Compound; Space group; Case; Theory; Result; experiment
KPF6; R-3; -; r2SCAN; "principal component of the electric field gradient at the potassium site 0.134 ×10²¹ V/m²; asymmetry parameter of the electric field gradient at K 0.00; K quadrupolar coupling constant CQ (absolute value) 0.196 MHz; highest nuclear quadrupole resonance frequency of potassium 0.098 MHz; principal component of the electric field gradient at the phosphorus site -0.059 ×10²¹ V/m²; asymmetry parameter of the electric field gradient at P 0.00"; -
Y4RuCu2Zn; R-3m; -; r2SCAN; "plasma energy 4.30 eV; √⟨v_F²⟩ 4.89 ×10⁵ m/s; ρ·λ 13.5 ×10⁻¹⁶ Ω m²; lowest plasma frequency ωp 4.25 eV; ωp,max 4.33 eV; product of resistivity and electron mean free path along the most favourable axis 13.3 ×10⁻¹⁶ Ω m²"; -
calcium carbide; I4/mmm; at 2 GPa; PBEsol; "softest optical mode frequency at q = 0 (negative if unstable) 252.7 cm-1; ε∞ (isotropic average) 4.299; n_avg (long-wavelength limit, mean over directions) 2.073; optical birefringence (extraordinary minus ordinary) 0.292"; "CaC2 (I4/mmm) at ambient pressure: size of the birefringence = 0.05 (at 589 nm); CaC2 (tetragonal, I4/mmm) at ambient pressure: refractive index = 1.75 (at 589 nm, 298 K)"
CrNiP; P-62m; -; r2SCAN; "C11 286 GPa; C12 103 GPa; C13 109 GPa; C33 266 GPa; C44 101 GPa"; -
Ni3RuGa4; P4/mmm; -; r2SCAN; "L* 76; color coordinate a* 0.00; color parameter b* 11; chroma (C*ab) 11"; -
AgSn2Sb; R-3m; -0.5% biaxial strain in the (0001) plane; MACE-MPA-0 (machine-learned potential); atomic volume 26.8 Å^3/atom; -
Ca4ZnSe5; R-3m; -; r2SCAN; E_f -1.93 eV/atom; -
VNi12Ge3; P4/mmm; -; r2SCAN; density of states at the Fermi level 0.29 per eV per atom; -